{"formula": "VW", "sg": "P4/nmm", "xc": "r2SCAN", "ρ0λ within the basal plane [10⁻¹⁶ Ω m²]": 5.854, "ρ0λ along c [10⁻¹⁶ Ω m²]": 6.183}
{"formula": "Ti3Ga5", "sg": "Cmcm", "xc": "r2SCAN", "orbital-resolved DOS at EF for Ti 3d (eV⁻¹ per Ti atom)": 0.94, "orbital-resolved DOS at EF for Ga 4s (eV⁻¹ per Ga atom)": 0.015, "orbital-resolved DOS at EF for Ga 4p (eV⁻¹ per Ga atom)": 0.13}
{"formula": "W2C", "sg": "P-31m", "case": "T = 600 K", "xc": "r2SCAN", "median phonon MFP for thermal transport [nm]": 18, "median vg (heat carriers) [km/s]": 1.9, "median heat-carrier lifetime [ps]": 12}
{"formula": "1T-PdTe2", "xc": "r2SCAN+rVV10", "Pd phonon band center [cm-1]": 145, "Te phonon band center [cm-1]": 104}
{"formula": "SrAu5", "sg": "R32", "xc": "r2SCAN", "avg. Im ε_inter for λ from 800 to 2500 nm": 39}
{"formula": "Zr2ZnGa", "sg": "Fmmm", "xc": "PBEsol", "mean atomic volume [Å^3/atom]": 17.9}
{"formula": "BaMgB8", "sg": "P4mm", "xc": "r2SCAN", "mean atomic volume [Å^3/atom]": 10.7}
{"formula": "In2Ga3N3Bi2", "sg": "R3m", "xc": "r2SCAN", "mean atomic volume [Å^3/atom]": 19.2}
{"formula": "Fe2O3", "sg": "C2/c", "measured": "Fe2O3 (γ (maghemite)): saturation magnetisation 0.547 T", "xc": "r2SCAN+U", "magnetization [T]": 0.00, "energy of the lowest non-ferromagnetic order relative to the ferromagnetic state [meV per magnetic atom]": -260}
{"formula": "Sr2GaSi3", "sg": "Pmm2", "xc": "r2SCAN", "ε′(633 nm)": 1.3, "dielectric loss factor ε″ at 633 nm wavelength": 4.1}
{"formula": "AgCuMgSiSe4", "sg": "I-4", "xc": "PBEsol", "remark": "doubtful", "ε∞ (isotropic average)": 8.348, "long-wavelength refractive index n∞ averaged over polarisation directions": 2.889}
{"formula": "GdScO3", "sg": "Pnma", "xc": "HSE06", "B (HSE06) [GPa]": 176, "G_HSE06 [GPa]": 90, "HSE06 Young's modulus [GPa]": 230}